First-principles data

KCd2InSe4 (I-42m, no. 121)
functional: DFT (r2SCAN)
unit-cell volume (16 atoms): 493.4 Å³

TaNb5CN5 (P3m1, no. 156)
functional: DFT (PBEsol)
unit-cell volume (Z = 1): 127.3 Å³

CaPdPtGe2 (I-4m2, no. 119)
functional: BLYP
unit-cell volume (Z = 2): 208.1 Å³

LaAu2Hg2 (I4/mmm, no. 139)
functional: MS2
unit-cell volume: 232.2 Å³
number of formula units Z: 2

Ta2Ag3Pd (Pm, no. 6)
functional: DFT (r2SCAN)
unit-cell volume: 100.1 Å³
number of formula units Z: 1

RbCaH2F (P4/mmm, no. 123)
functional: WC
unit-cell volume (5 atoms): 87.32 Å³

TaNb5C6 (P-6, no. 174)
functional: DFT (r2SCAN)
unit-cell volume: 146.6 Å³
number of formula units Z: 1

Sc2GaN3 (P-3m1, no. 164)
functional: DFT (PBE)
unit-cell volume: 65.61 Å³
number of formula units Z: 1

Sn3BiTe4 (R-3m, no. 166)
functional: PET-OMAD-S (machine-learned potential)
unit-cell volume (hexagonal axes, Z = 3): 749.8 Å³

GaVS4 (Pnc2, no. 30)
functional: DFT (LDA)
unit-cell volume: 202.0 Å³
number of atoms in the cell: 12

SrFe2S6 (P-31m)
functional: DFT (r2SCAN)
unit-cell volume (9 atoms): 187.3 Å³

ZrPtSi2 (Pmn2_1, no. 31)
functional: DFT (PBE)
unit-cell volume: 127.4 Å³
number of formula units Z: 2
volume per atom: 15.93 Å³